Computed values

| compound | space group | case | theory | remark | result |
|---|---|---|---|---|---|
| USn3 | Pm-3m | - | LDA | not the ground state; doubtful | spin polarization near the Fermi level 31.51 %; largest local magnetic moment (spin contribution) 0.616 μ_B |
| Pd9NiIn2 | P4/mmm | Ag-on-Pd substitution (AgPd) (site 3 of 4), 1 of 18 replaced | r2SCAN | doubtful | spin polarization near the Fermi level -27.80 %; net spin magnetization integrated over the cell 3.968 μ_B; largest local magnetic moment (spin contribution) 1.012 μ_B |
| HfMnIrRh | F-43m | (110) surface, 6.6 Å film | HSE06 | doubtful | spin polarization near the Fermi level -41.87 % |
| YCoF6 | R-3 | - | rMS-RPBEl | - | spin polarization near the Fermi level -100 %; largest local magnetic moment (spin contribution) 3.207 μ_B |
| Y2MnGa3 | P63/mmc | (10-10) surface, 4.8 Å film | r2SCAN | - | spin polarization near the Fermi level 18.96 %; largest local magnetic moment (spin contribution) 3.902 μ_B |
| Nb2ReS4Se2 | P3m1 | - | r²SCAN+D3(BJ) | doubtful: a missing or small moment may come from starting with too little spin, or none | spin polarization near the Fermi level 14.62 % |
| EuPd3 | Pm-3m | (111) facet, 7.1 Å thin film | HSEsol | - | spin polarization near the Fermi level 0.02 %; largest local magnetic moment (spin contribution) 6.934 μ_B |